monoclinic RuGe2 in C2/m, at a pressure of 10 GPa
functional: PET-OMAD-S (machine-learned potential)
wavenumber of the lowest-lying optical phonon at the Brillouin zone centre (negative if imaginary): 130.0 cm^-1

tetragonal CuGeAs2 in I-42d
functional: r2SCAN meta-GGA
modulus of rigidity (G): 20 GPa
Young's modulus: 54 GPa

K2P3 in Fmmm
functional: r2SCAN+rVV10
elastic stiffness C44: 10.5 GPa
elastic stiffness C55: 8.5 GPa
elastic stiffness C66: 14.9 GPa

Ba2IrNiO6 in Fm-3m, +1% biaxial strain in the (001) plane
functional: HSE06 hybrid DFT
remark: doubtful: two programs disagree under PBEsol
magnetic moment per atom: 0.50 μB/atom

trigonal Hg5ZnSe5Te in P3, +2% (0001) biaxial strain
functional: GGA-PBEsol
calculated band gap: 0.00 eV

tetragonal LiCuAl2S4 in I-4
functional: PET-OMat-S (machine-learned potential)
average volume per atom: 19.2 Å³ per atom

triclinic Ca2AgF6 in P-1
functional: r2SCAN meta-GGA
modulus of rigidity (G): 32.3 GPa
Young's modulus: 84.1 GPa
Poisson coefficient: 0.30
density: 4.10 g/cc
K: 68.9 GPa
elastic anisotropy index Aᵁ: 0.59

tetragonal BaAg2SbAs in P4/nmm
functional: r2SCAN+rVV10
unscreened Drude plasma energy: 4.08 eV
minimum unscreened plasma energy over polarizations: 2.25 eV
energy of the lowest plasmon mode: 11.41 eV
opaque-surface solar absorptance α_sol: 51 %
visible light transmittance of a 10 nm film: 48 %
width of the hyperbolic region: 0.00 eV

MgNiRhAl in F-43m
functional: r2SCAN meta-GGA
modulus of rigidity (G): 60.9 GPa
Young's modulus: 161 GPa
Poisson coefficient: 0.33
density: 6.70 g/cc
K: 154 GPa
elastic anisotropy index Aᵁ: 2.2

AgHfPO5 in C2/c
functional: GGA-PBEsol
density: 6.261 g/cc
average nearest-neighbor distance: 1.740 angstrom
lattice parameter along the a axis: 7.203 angstrom
unit cell dimension b: 8.608 angstrom
unit cell dimension c: 7.665 angstrom
β (conventional cell): 117.5 °

monoclinic La3Pd2Sn4 in C2/m
functional: r2SCAN meta-GGA
real dielectric function ε_1(633 nm): 4.2
imaginary part of the dielectric constant at a wavelength of 633 nm: 18

hexagonal Ba3(BO3)P in P6_3/mmc
functional: r2SCAN meta-GGA
bulk elastic modulus: 49 GPa

PbZrF6, (110) surface slab, film thickness ~9 Å
functional: HSE03
electron affinity: 2.84 eV

Bi4SnS7 in P-3m1, (0001) surface, ending in S over Bi, S and Sn, from the bulk band edges
functional: r2SCAN+rVV10
surface IP: 6.10 eV

orthorhombic Sr3Al2N4 in Pnna
functional: r2SCAN meta-GGA
α_a (300 K): 6.9 ppm/K
thermal expansion coefficient along the b axis at 300 K: 6.6 ppm/K
coefficient of thermal expansion (CTE) in the c direction at 300 K: 13.9 ppm/K

Fm-3m Au(111) on R-3c InF3(11-20), fit 3
functional: r2SCAN+rVV10 with HSE06 band edges
remark: this method failed a lab check: a barrier's change between two metals on one substrate
Schottky barrier Φ_n: 1.32 eV
Schottky barrier Φ_p: 5.12 eV

tetragonal Ag3InSb2 in I4/mmm
functional: GGA-PBEsol
wavenumber of the lowest-lying optical phonon at the Brillouin zone centre (negative if imaginary): -41.77 cm^-1

hexagonal Ca5Bi3O12 in P-62m
functional: r2SCAN meta-GGA
calculated electronic band gap E_g with SOC included: 0.00 eV

Y3RuPt2InSn2 in Amm2
functional: r2SCAN meta-GGA
remark: metallic, and in good metals electrons carry most of the heat
bulk modulus divided by modulus of rigidity: 2.73
longitudinal wave velocity: 4.20 km/s
transverse acoustic velocity: 2.08 km/s
Debye sound velocity v_D: 2.34 km/s
Debye temperature (Θ_D): 251 K
minimum lattice thermal conductivity: 0.60 W/m-K

cubic SrAu4In in F-43m
functional: r2SCAN meta-GGA
calculated band gap: 0.00 eV

triclinic Sr2La2MgTi3O12 in P1
functional: r2SCAN meta-GGA
remark: signs depend on the cell's orientation
piezoelectric coefficient d21: 4.5 pC/N
piezoelectric coefficient d22: -5.2 pC/N
piezoelectric coefficient d23: -1.9 pC/N
piezoelectric coefficient d24: 1.4 pC/N
piezoelectric coefficient d25: 0.5 pC/N
piezoelectric coefficient d26: -38.7 pC/N

triclinic Co3Al2Si3 in P-1
functional: r2SCAN meta-GGA
g(E_F): 0.28 per eV per atom

orthorhombic TaW3S4Se4 in Imm2, -2.4% (010) biaxial strain
functional: HISS
calculated band gap: 0.00 eV

monoclinic RbVCl6 in C2/m
functional: r2SCAN+rVV10
DOS effective mass m_d* of the conduction band: 3.3 m_0
N_C (300 K): 1.5e+20 per cm³
spacing of the two lowest CBs: 0.00 eV
hole effective mass m_p*: 2.1 m_0
m_dh*: 4.2 m_0
effective density of states in the valence band at 300 K: 2.1e+20 per cm³